DFT results

SnHgCl6 [R-3, #148] by HSE -> cell volume V (hexagonal axes) 627.2 Å³, number of formula units Z 3
Y2Pd2Al3 [C2/m] by r²SCAN -> cell volume V (14 atoms) 271.9 Å³
Ru2SmSi2 [I4/mmm, #139] by GGA-PBEsol -> cell volume V 168.0 Å³, number of formula units Z 2
MgCd2Zn2O5 [Imm2] by GGA-PBEsol -> cell volume V (20 atoms) 267.5 Å³, volume per atom 13.37 Å³
Co3Li2SbO8 [R-3m, #166] by r2SCAN+U -> cell volume V (hexagonal axes) 407.8 Å³, number of formula units Z 3
Ru3NbTaZr [P4mm, #99] by GGA-PBEsol -> cell volume V (Z = 1) 95.88 Å³, volume per atom 15.98 Å³
tetragonal perovskite TiPbO3 by PET-OMAD-S (machine-learned potential) -> cell volume V (Z = 1) 63.20 Å³
GdRhO3 [Pnma] by r²SCAN -> cell volume V (Z = 4) 233.8 Å³
RbClF [I4/mmm, #139] by HSE -> cell volume V (Z = 4) 308.6 Å³
In2GeSiO7 [Cm, #8] by GGA-PBEsol -> cell volume V 273.8 Å³, number of atoms in the cell 22, volume per atom 12.45 Å³
TaZrC2 [R-3m, #166] by PET-OMat-S (machine-learned potential) -> cell volume V (hexagonal axes, 12 atoms) 144.5 Å³
InSCl [R3m, #160] by rev-vdW-DF2 -> cell volume V (hexagonal axes, 9 atoms) 223.9 Å³
SnCu2Zr [P63/mmc, #194] by GGA-PBEsol -> cell volume V (Z = 2) 131.7 Å³
MgCu5S3Te3 [P3m1] by MACE-MPA-0 (machine-learned potential) -> cell volume V 267.8 Å³, number of formula units Z 1
AgPdYGe2 [I-4m2, #119] by BEEF-vdW -> cell volume V (Z = 2) 194.5 Å³
ordered ZrS1.5Se0.5 [C2/m, #12] by HSE06+D3(BJ) -> cell volume V 542.2 Å³, number of atoms in the cell 24, volume per atom 22.59 Å³
NiHf2 [I4/mcm, #140] by SevenNet-0 (machine-learned potential) -> cell volume V (12 atoms) 214.7 Å³
ReO3-type WO3 by r²SCAN -> cell volume V 54.71 Å³, number of atoms in the cell 4, volume per atom 13.68 Å³
AlIrBa2 [R3m, #160] by GGA-PBEsol -> cell volume V (hexagonal axes) 423.1 Å³, number of atoms in the cell 12
AlAgGeSe4 [I-4, #82] by HSEsol -> cell volume V (Z = 2) 341.8 Å³
V8Cr3W [C2/m] by r²SCAN -> cell volume V (24 atoms) 310.9 Å³
MgF2 [Pa-3] by GGA-PBE -> cell volume V (12 atoms) 125.1 Å³
GaBaLiP2 [C2/m, #12] by r2SCAN+D3(BJ) -> cell volume V 434.0 Å³, number of formula units Z 4, volume per atom 21.70 Å³
In2Ti7B12 [P-6m2, #187] by r²SCAN -> cell volume V (Z = 2) 433.9 Å³
Ca3N2 [P-3m1, #164] by mBEEF -> cell volume V (5 atoms) 88.58 Å³
CaSrNF [R3m, #160] by GGA-PBEsol -> cell volume V (hexagonal axes) 200.8 Å³, number of formula units Z 3, volume per atom 16.73 Å³
Sc3As2Te [P-3m1, #164] by r2SCAN+rVV10 -> cell volume V (6 atoms) 131.2 Å³
YLi5S4 [Immm, #71] by r²SCAN -> cell volume V 369.6 Å³, number of atoms in the cell 20, volume per atom 18.48 Å³
LuLiO2 [Pbca, #61] by r²SCAN -> cell volume V 370.9 Å³, number of formula units Z 8, volume per atom 11.59 Å³
WCsN2 [Fd-3m, #227] by r²SCAN -> cell volume V 665.3 Å³, number of atoms in the cell 32
CuAgCo2 [P4mm, #99] by MACE-MPA-0 (machine-learned potential) -> cell volume V (4 atoms) 52.57 Å³
PdLiH [P4/mmm, #123] by r²SCAN -> cell volume V 30.42 Å³, number of atoms in the cell 3